Q: What does r2SCAN meta-GGA give for Al6PAs2Sb3 in Cm?
A: The cell volume (24 atoms) is 613.5 Å³.

Q: What does r2SCAN meta-GGA give for Sr4PbO5 in I4?
A: The cell volume (Z = 2) is 346.6 Å³.

Task: estimate the r2SCAN meta-GGA result for CdGeS4Zn in I-4, No. 82.
Answer: cell volume (14 atoms) 313.1 Å³

Q: What does r²SCAN+rVV10 give for LiAgO in I4/mmm?
A: The cell volume (Z = 8) is 311.5 Å³.

Q: What does r2SCAN meta-GGA give for I4Rb2S in I4/mmm, No. 139?
A: The cell volume (14 atoms) is 652.9 Å³.

Q: What does PET-OMAD-S (machine-learned potential) give for Rh6Ti5V in Immm, No. 71?
A: The cell volume is 340.5 Å³ and the number of formula units Z is 2.

Q: What does DFT (PBEsol) give for BrI2La in P2_1/m, No. 11?
A: The cell volume (Z = 2) is 280.3 Å³.

Q: What does MACE-MPA-0 (machine-learned potential) give for Ca3O4Zn in R-3m, No. 166?
A: The cell volume (hexagonal axes) is 312.7 Å³, the number of atoms in the cell is 24 and the volume per atom is 13.03 Å³.

Task: estimate the PET-MAD-S 1.6+D3(BJ) (machine-learned potential) result for AgCuSSe2Si in P2_1, No. 4.
Answer: cell volume 250.6 Å³, number of atoms in the cell 12 and volume per atom 20.88 Å³

Task: estimate the B1WC result for AgCu2O4Sb in I-42m, No. 121.
Answer: cell volume 213.6 Å³ and number of formula units Z 2

Task: estimate the DFT (PBEsol) result for ZnGeAs2 in P-4m2.
Answer: cell volume 89.80 Å³, number of atoms in the cell 4 and volume per atom 22.45 Å³

Task: estimate the r2SCAN meta-GGA result for BaNb2Ni in P4/nmm, No. 129.
Answer: cell volume 177.4 Å³ and number of atoms in the cell 8

Q: What does r²SCAN+rVV10 give for Sc8VN6 in R-3?
A: The cell volume (hexagonal axes) is 615.1 Å³ and the number of atoms in the cell is 45.

Task: estimate the r²SCANh result for B2BaCuO5 in C2, No. 5.
Answer: cell volume 235.6 Å³ and number of atoms in the cell 18

Task: estimate the DFT (PBE) result for ordered Ge0.25Si0.75 in R3m, No. 160.
Answer: cell volume (hexagonal axes, 12 atoms) 255.4 Å³

Task: estimate the vdW-DF3-opt2 result for MgMoS4 in P-42m, No. 111.
Answer: cell volume (6 atoms) 152.2 Å³